{"compound": "S3TeW2", "space_group": "C2/m", "system": "sheet, N = 4 layers", "method": "PET-MAD-S 1.6+D3(BJ) (machine-learned potential)", "cleavage energy Ecl [J/m2]": 0.5}
{"compound": "ZrPt4", "space_group": "Imma", "method": "DFT-r2SCAN", "DOS at EF with SOC [per eV per atom]": 0.56, "cohesive energy per atom with spin-orbit coupling (SOC) [eV per atom]": 6.07}
{"compound": "(101)-oriented MgO3V surface", "space_group": "Cmcm", "system": "terminated by MgO3V over MgO3V, from the bulk band edges", "method": "r2SCAN+U", "surface electron affinity [eV]": 2.5}
{"compound": "Zr2NiGa3", "space_group": "Cm", "method": "DFT-r2SCAN", "intrinsic resistivity at 300 K [micro-ohm cm]": 41}
{"compound": "Ge2Sc", "space_group": "I4_1/amd", "method": "DFT-r2SCAN", "real part of the dielectric constant at a wavelength of 633 nm": -4.2, "absorptive part ε2 of the complex permittivity for 633 nm light": 19}
{"compound": "Cr4FeNb5", "space_group": "P4/mmm", "method": "DFT-r2SCAN", "PDOS(EF) of niobium 4d orbitals per eV per atom of Nb": 0.44, "PDOS(EF) of chromium 3d orbitals per eV per atom of Cr": 0.86, "PDOS(EF) of iron 3d orbitals per eV per atom of Fe": 0.37}
{"compound": "C5H6O4S3", "space_group": "C2/c", "method": "r2SCAN+rVV10", "per-atom electron population of the occupied S(3p) states": 3.9, "centre of gravity of the occupied S 3p states with respect to the top of the valence band [eV]": -2.67}
{"compound": "MgMnPt2", "space_group": "P4/mmm", "method": "DFT-r2SCAN", "EFG Vzz (Mg) [×10²¹ V/m²]": -0.50, "asymmetry parameter of the electric field gradient at Mg": 0.00, "Mg quadrupolar coupling magnitude [MHz]": 2.38, "Mg NQR frequency ν_NQR (highest line) [MHz]": 0.715, "EFG Vzz (Mn) [×10²¹ V/m²]": -2.06, "asymmetry parameter of the electric field gradient at Mn": 0.00}